Calculated properties

Al4As6HIn2 (space group C2, No. 5)
functional: r2SCAN+rVV10
cell volume V: 584.5 Å³
number of formula units Z: 2

BrCsIRb (space group P4/mmm, No. 123)
functional: PBEsol
cell volume V: 194.2 Å³
number of formula units Z: 1

HfN8Ti6Zr (space group P2/m, No. 10)
functional: GFN1-xTB (tight binding)
unit cell volume: 150.8 Å³
number of formula units Z: 1

SiSn (space group I-4m2)
functional: PET-OMAD-S (machine-learned potential)
volume of the conventional unit cell (4 atoms): 84.36 Å³
volume per atom: 21.09 Å³

NaMg3Ga3Te8 (space group P-4)
functional: r²SCAN
unit cell volume: 502.4 Å³
number of formula units Z: 1
volume per atom: 33.49 Å³

InBS3 (space group P61)
functional: r2SCAN+rVV10
volume of the conventional unit cell (30 atoms): 572.1 Å³

Ge6Mg (space group Cmcm, No. 63)
functional: PET-OMat-S (machine-learned potential)
unit cell volume: 644.2 Å³
number of formula units Z: 4

CaCsPS4 (space group P21/m, No. 11)
functional: r2SCAN+rVV10
unit cell volume: 374.1 Å³
number of atoms in the cell: 14
volume per atom: 26.72 Å³

HgTe5Zn4 (space group Imm2, No. 44)
functional: PBEsol
unit cell volume: 581.9 Å³
number of formula units Z: 2

PbSb2Te4 (space group R-3m)
functional: r2SCAN+rVV10
conventional cell volume (hexagonal axes): 700.3 Å³
number of formula units Z: 3

BiCaNa (space group P4/nmm, No. 129)
functional: HSE06
conventional cell volume: 219.6 Å³
number of formula units Z: 2

In3AlO6 (space group Ia-3)
functional: r²SCAN
unit cell volume (80 atoms): 953.6 Å³

FFr (space group Pm-3m, No. 221)
functional: r2SCAN+U
cell volume (Z = 1): 52.96 Å³

MoTi (space group Pm-3m, No. 221)
functional: EAM (force field)
unit cell volume (2 atoms): 32.75 Å³
volume per atom: 16.38 Å³

Al4AsP3 (space group R-3m, No. 166)
functional: MACE-MPA-0 (machine-learned potential)
unit cell volume (hexagonal axes): 401.3 Å³
number of formula units Z: 3

Ag2GaBO4 (space group P-1)
functional: r²SCAN
unit-cell volume (Z = 2): 181.8 Å³
volume per atom: 11.36 Å³